## orthorhombic NbVIr2O8 (Immm)
HSE06 results
remark: doubtful
unit cell volume (Z = 2): 255.9 Å³

## In6Te3SeS2 (P1)
SevenNet-l3i5+D3(BJ) (machine-learned potential) results
unit cell volume (12 atoms): 351.5 Å³
volume per atom: 29.29 Å³

## monoclinic SnBrCl (P2_1/c)
r2SCAN+rVV10 results
unit cell volume (12 atoms): 332.8 Å³

## tetragonal ScPtPdZn (I-4m2)
MACE-MPA-0 (machine-learned potential) results
unit cell volume (8 atoms): 129.0 Å³

## Mg2HgZnTe4 (Pmm2)
PBEsol results
unit cell volume: 257.5 Å³
number of formula units Z: 1

## monoclinic NaBiO2 (C2/c)
PBE results
unit cell volume: 257.1 Å³
number of atoms in the cell: 16

## WRu3Si4 (R3)
SevenNet-l3i5 (machine-learned potential) results
unit cell volume (hexagonal axes, 24 atoms): 326.5 Å³

## SbNbO4 (Cmmm)
SevenNet-l3i5 (machine-learned potential) results
unit cell volume: 166.3 Å³
number of atoms in the cell: 12

## trigonal HfSeTe (P-3m1)
rev-vdW-DF2 results
unit cell volume (6 atoms): 165.3 Å³
volume per atom: 27.55 Å³

## monoclinic BiSb3S6 (Cm)
MACE-MPA-0+D3(BJ) (machine-learned potential) results
unit cell volume (Z = 2): 484.9 Å³
volume per atom: 24.24 Å³

## Al2SeSTe (Cc)
HSE06 results
unit cell volume (Z = 4): 546.9 Å³

## tetragonal SrRh2Zn2 (I4/mmm)
r²SCAN results
unit cell volume (10 atoms): 189.2 Å³
volume per atom: 18.92 Å³

## RbBiF4 (R-3m)
r²SCAN results
unit cell volume (hexagonal axes, 18 atoms): 329.2 Å³

## hexagonal LaSH (P-6m2)
PBEsol results
unit cell volume (3 atoms): 52.73 Å³

## orthorhombic PdAg2 (Pnma)
r²SCAN results
unit cell volume (Z = 4): 199.5 Å³
volume per atom: 16.63 Å³

## trigonal SrCd2I6 (P-3m1)
r2SCAN+rVV10 results
unit cell volume: 347.8 Å³
number of formula units Z: 1

## trigonal FePtPd2 (P3m1)
PBEsol results
unit cell volume (Z = 1): 56.16 Å³
volume per atom: 14.04 Å³

## rhombohedral Ti3Cr2Si2C7 (R3m)
r²SCAN results
unit cell volume (hexagonal axes, Z = 3): 493.1 Å³

## orthorhombic Pd6CuAu2Zn3 (Cmmm)
PBEsol results
unit cell volume (24 atoms): 343.3 Å³
volume per atom: 14.30 Å³

## Ta2AlC MAX phase (P63/mmc)
HSE03 results
unit cell volume (Z = 2): 114.2 Å³
volume per atom: 14.27 Å³

## tetragonal Si2CGe (P-4m2)
PBE results
unit cell volume: 123.4 Å³
number of formula units Z: 2

## rhombohedral MnBi2Te4 (R-3m)
LDA results
unit cell volume (hexagonal axes): 634.2 Å³
number of atoms in the cell: 21

## cubic NiAlSb (F-43m)
HISS results
unit cell volume (Z = 4): 201.5 Å³

## Mg5Au2Ga (Pbam)
r²SCAN results
unit cell volume: 296.5 Å³
number of atoms in the cell: 16

## orthorhombic Pb3Sn3STe5 (Pmmm)
r2SCAN+rVV10 results
unit cell volume: 380.8 Å³
number of formula units Z: 1

## cubic Ra2CaCl6 (Fm-3m)
r2SCAN+rVV10 results
unit cell volume (Z = 4): 1008 Å³

## tetragonal Pb2TiSnO6 (P4/mmm)
LDA results
unit cell volume (10 atoms): 125.0 Å³

## cubic TaCoOsGe (F-43m)
r²SCAN results
unit cell volume (16 atoms): 228.8 Å³

## monoclinic AuV3O6 (Pm)
r2SCAN+U results
unit cell volume (Z = 2): 235.0 Å³

## rhombohedral CuGaSeTe (R3m)
LDA results
unit cell volume (hexagonal axes): 286.8 Å³
number of atoms in the cell: 12
volume per atom: 23.90 Å³

## MnWICl4 (C2)
r2SCAN+U results
unit cell volume: 896.0 Å³
number of atoms in the cell: 28

## tetragonal K2MgHfTe4 (I-42m)
vdW-DF2 results
unit cell volume (Z = 2): 602.6 Å³